Sn2PtRuTa2 in I-42d / DFT-r2SCAN / rms displacement along one axis at 0 K (Ta): 0.028 Å / rms displacement along one axis at 0 K (Ru): 0.031 Å / rms displacement along one axis at 0 K (Pt): 0.027 Å / rms displacement along one axis at 0 K (Sn): 0.032 Å
Cs2Zn3O4 in Ibam / DFT-r2SCAN / rms displacement along one axis at 0 K (Cs): 0.046 Å / rms displacement along one axis at 0 K (Zn): 0.045 Å / rms displacement along one axis at 0 K (O): 0.060 Å
ThTe2I2 in C2/m / r2SCAN+rVV10 / rms displacement along one axis at 0 K (Th): 0.034 Å / rms displacement along one axis at 0 K (Te): 0.046 Å / rms displacement along one axis at 0 K (I): 0.046 Å
VLa4OSe6 in P6_3mc / DFT-r2SCAN / rms displacement along one axis at 0 K (La): 0.039 Å / rms displacement along one axis at 0 K (V): 0.046 Å / rms displacement along one axis at 0 K (O): 0.059 Å / rms displacement along one axis at 0 K (Se): 0.044 Å